Calculated properties

MoHf2Si2 (P4/mbm, No. 127) by DFT-r2SCAN -> DOS at E_F with SOC 0.26 per eV per atom
Hf4Ir7Ga6 (Im-3m) by DFT-r2SCAN -> DOS at E_F with SOC 0.65 per eV per atom
Ir2FeMg (P4/mmm, No. 123) by DFT-r2SCAN -> DOS at E_F with SOC 0.31 per eV per atom, cohesive energy with SOC 5.05 eV/atom
Ag2Au2Ge (C2/m) by DFT-r2SCAN -> DOS at E_F with SOC 0.27 per eV per atom
AlIr5Sc2Si2 (P4/mbm, No. 127) by DFT-r2SCAN -> DOS at E_F with SOC 0.27 per eV per atom, cohesive energy with SOC 6.27 eV/atom
ScBiS2 (C2/c, No. 15) by r2SCAN+rVV10 -> DOS at E_F with SOC 0.15 per eV per atom
Ir2CuAl4 (R-3m) by DFT-r2SCAN -> DOS at E_F with SOC 0.18 per eV per atom, cohesive energy with SOC 5.19 eV/atom
Ir4Zr3Ge2Si2 (Immm, No. 71) by DFT-r2SCAN -> DOS at E_F with SOC 0.53 per eV per atom
InAu5Ag (C2/c, No. 15) by DFT-r2SCAN -> DOS at E_F with SOC 0.32 per eV per atom
Ba8Sr6Pt (R-3) by DFT-r2SCAN -> DOS at E_F with SOC 0.85 per eV per atom
Sn3MnCu2S8 (R-3m, No. 166) by DFT-r2SCAN -> DOS at E_F with SOC 0.008 per eV per atom
Bi2VTi4 (I4/mcm, No. 140) by DFT-r2SCAN -> DOS at E_F with SOC 0.86 per eV per atom
Au14CuMn (Amm2, No. 38) by DFT-r2SCAN -> DOS at E_F with SOC 0.31 per eV per atom
Ca4Au5Ge3 (Cm) by DFT-r2SCAN -> DOS at E_F with SOC 0.35 per eV per atom
ScNi2Sb2 (P4/nmm) by DFT-r2SCAN -> DOS at E_F with SOC 0.48 per eV per atom
AuCoZr (Cmcm, No. 63) by DFT-r2SCAN -> DOS at E_F with SOC 0.43 per eV per atom
Al3IrRh2Zr3 (P-62m, No. 189) by DFT-r2SCAN -> DOS at E_F with SOC 0.60 per eV per atom, cohesive energy with SOC 5.87 eV/atom
OsCr5 (P4/mmm, No. 123) by DFT-r2SCAN -> DOS at E_F with SOC 0.54 per eV per atom, cohesive energy with SOC 4.12 eV/atom
Co2PaSiC (Cmcm, No. 63) by DFT-r2SCAN -> DOS at E_F with SOC 0.63 per eV per atom
SrMg2Pt4Ge4 (I-42m) by DFT-r2SCAN -> DOS at E_F with SOC 0.31 per eV per atom
CrMnIr6 (P-6m2) by DFT-r2SCAN -> DOS at E_F with SOC 0.74 per eV per atom, cohesive energy with SOC 5.84 eV/atom
AgTa2S4 (P-3m1) by r2SCAN+rVV10 -> DOS at E_F with SOC 0.32 per eV per atom
Sr2PtZn7 (P-4m2) by DFT-r2SCAN -> DOS at E_F with SOC 0.45 per eV per atom
Pt6NiHf (P4/mmm, No. 123) by DFT-r2SCAN -> DOS at E_F with SOC 0.95 per eV per atom, cohesive energy with SOC 5.78 eV/atom